| Formula | Symmetry | Case | Theory | Remark | Result |
|---|---|---|---|---|---|
| Rb2BiSbO4 | C2 | 121Sb Mössbauer effect | r2SCAN | - | isomer shift (IS) at the Sb site relative to InSb -0.94 mm/s; signed quadrupole coupling constant (QCC) of Sb 16.71 mm/s; EFG Vzz (Sb) -38.1 ×10²¹ V/m²; asymmetry parameter of the electric field gradient at Sb 0.60 |
| NaFe4As12 | Im-3 | - | r2SCAN | - | formation energy -0.15 eV atom⁻¹ |
| TaNb4Fe4P4 | I4/m | - | r2SCAN | - | formation energy -0.75 eV atom⁻¹ |
| Ca2Pd2Cu4P5 | I4/mmm | - | r2SCAN | - | imaginary dielectric function ε2 (interband only) at 3 eV 12; imaginary dielectric function ε2 (interband only) at 5 eV 8.5 |
| rutile GeO2 | - | (310) face | r2SCAN | - | surface energy σ 1.41 J m-2 |
| MnTaMoO6 | P42nm | - | r2SCAN+U | - | O 2p orbital occupancy per atom 4.9; occupied O 2p band center relative to the valence band maximum -4.16 eV |
| Hf2Mn4Al3C3 | C2/c | - | r2SCAN | - | formation energy -0.43 eV atom⁻¹ |
| LiGaSi2O6 | C2/c | F on O's site, site 8f at 0.13 0.26 0.67 | r2SCAN with HSE06 band edges | The perfect crystal gains by a distortion that a defect or a carrier set off in another calculation, so it is probably unstable at 0 K, and these numbers are for the undistorted form | number of unpaired electrons in the +1 charge state 0.00; number of unpaired electrons in the 0 charge state 1; number of unpaired electrons in the -1 charge state 0.00 |
| K2Tl2SnO6 | C2/m | - | r2SCAN | - | energy above the hull (EAH) 5 meV atom⁻¹; cohesive energy per atom 3.75 eV atom⁻¹; ρ 6.46 g/cm³; formation energy with SOC -1.354 eV atom⁻¹ |
| YIr2/O-terminated diamond(100) Schottky contact | - | - | r2SCAN with HSE06 band edges | this method failed its lab check | n-type SBH 3.95 eV; p-type SBH 1.35 eV |
| Ag2HgGeS4 | Pna21 | - | r2SCAN | - | computed band gap Eg 0.85 eV |
| ZrTiZnGa | I-4m2 | - | PET-MAD-S 1.6 (machine-learned potential) | - | formation energy -0.41 eV atom⁻¹ |
| MgLa2Co2 | Immm | (010) face, 5.7 Å film | AM05 | - | electron work function 2.73 eV |
| LiPoO2Br | P21/m | - | r2SCAN | - | b-axis hole mass mh,b 2.2 m_0; mh* at 3° from [10−1] 2.5 m_0; mh* at 10° from [101] 2.8 m_0 |
| Zn2Ti3O8 | P4332 | - | r2SCAN | - | conduction-band Fröhlich electron–phonon coupling constant 2.10; Eb (electron polaron) 165 meV; electron effective mass including polaronic renormalisation 1.4 m_0; αh 4.60; E_bind of the hole polaron 376 meV |
| Gd2GeO5 | Pnma | - | r2SCAN | - | one-dimensional rms displacement of Gd atoms at 298 K 0.066 Å; one-dimensional rms displacement of Ge atoms at 298 K 0.062 Å; one-dimensional rms displacement of O atoms at 298 K 0.079 Å |